Calculated properties

* Zn7MgSe7Te (P3m1): hybrid DFT (HSE06) volume of the unit cell 387.8 Å³, number of atoms in the cell 16
* Cu6Ge (R-3m): DFT (r2SCAN) volume of the unit cell (hexagonal axes, Z = 3) 252.4 Å³
* Ta2Cr3Ru (R-3m): MS0 volume of the unit cell (hexagonal axes) 248.6 Å³, number of atoms in the cell 18
* CuI (Fm-3m): GFN1-xTB (tight binding) volume of the unit cell 194.3 Å³, number of atoms in the cell 8
* Gd2SiO4(CO3) (P-1): DFT (r2SCAN) volume of the unit cell 259.4 Å³, number of formula units Z 2
* LaTa2NbN6 (P2_12_12_1): DFT (r2SCAN) volume of the unit cell (Z = 8) 1041 Å³
* PbSiS2Se2 (C2): DFT (LDA) (remark: doubtful: it relaxed to a cell whose proportions differ from the given one's by over 8%) volume of the unit cell (12 atoms) 301.1 Å³
* BaCa2O3 (Immm): DFT-PBEsol volume of the unit cell 192.3 Å³, number of atoms in the cell 12
* CdHgZn4S4Se2 (Cm): DFT (r2SCAN) volume of the unit cell 537.5 Å³, number of formula units Z 2
* Sc2In2AlGaN6 (Pm): PET-MAD-S 1.6 (machine-learned potential) volume of the unit cell 130.5 Å³, number of atoms in the cell 12
* Sr2MnZnO2Se2 (Cm): N12 volume of the unit cell 325.0 Å³, number of atoms in the cell 16
* fcc palladium: vdW-DF volume of the unit cell (4 atoms) 65.02 Å³
* CaBeGe (P4/nmm): DFT (r2SCAN) volume of the unit cell 111.7 Å³, number of formula units Z 2
* Li2MnSn (Fm-3m): DFT-PBE volume of the unit cell 265.3 Å³, number of atoms in the cell 16
* Lu4P2O3 (P-6m2): SevenNet-0+D3(BJ) (machine-learned potential) volume of the unit cell 150.8 Å³, number of formula units Z 1
* Mn2FeCo (I-4m2): DFT-PBEsol (remark: doubtful) volume of the unit cell 83.10 Å³, number of atoms in the cell 8